DFT results

[DFT (PBEsol)] tetragonal Rh₂CoSb: cell volume (Z = 2) = 113.5 Å³